Calculated properties

| Crystal | Space group | System | Method | Result |
|---|---|---|---|---|
| R-3m YOF(0001) on F-43m CuCl(111)A | - | - | r²SCAN+rVV10 with HSE06 band edges | VBO (YOF − CuCl) -2.19 eV; CBO (YOF − CuCl) 2.10 eV |
| SrPu4O12 | #12 | - | r²SCAN+U | total spin magnetic moment with spin-orbit coupling 9.48 μB per formula unit |
| (010)-oriented Ca3Zn4 surface | #71 | 4.4 Å slab | GGA-PBEsol | mean density of states in a window of roughly ±0.2 eV centred on EF 0.724 states/eV per atom |
| KTlSeO3 | #164 | - | r²SCAN+SOC | spin-orbit-induced spin splitting in the valence band 0.00 meV; coefficient α of the SOC-induced valence-band spin splitting 0.00 eV Å; conduction-electron spin splitting 0.00 meV; conduction-band spin-splitting constant α 0.00 eV Å |
| Ni5RhPt6 | #71 | - | r²SCAN | magnitude of the spin contribution to the nickel magnetic moment in the presence of SOC 0.93 Bohr magnetons; magnitude of the spin contribution to the rhodium magnetic moment in the presence of SOC 0.78 Bohr magnetons; magnitude of the spin contribution to the platinum magnetic moment in the presence of SOC 0.37 Bohr magnetons; total spin magnetic moment with spin-orbit coupling 7.17 μB per formula unit |
| Sn6SiO8 | #216 | - | r²SCAN | electron occupation of the 2p subshell per oxygen atom 5.0; occupied O 2p band center relative to the valence band maximum -4.22 eV |
| TiRh5Ga4 | #123 | - | r²SCAN | unscreened Drude plasma energy 4.02 eV; smallest principal value of unscreened ħω_p 3.94 eV; lowest plasmon excitation energy 19.03 eV; αs (opaque sample) 45 %; fraction of daylight transmitted by a 10-nm-thick film 24 %; width of the hyperbolic frequency range 0.00 eV |
| UHIBr | R3m | - | r²SCAN+rVV10 | electron occupation of the 6d subshell per uranium atom 2.1; electron occupation of the 5f subshell per uranium atom 3.2; occupied U 5f band center relative to the valence band maximum -0.33 eV; electron occupation of the 1s subshell per hydrogen atom 1.1; occupied H 1s band center relative to the valence band maximum -4.37 eV; electron occupation of the 5p subshell per iodine atom 5.1 |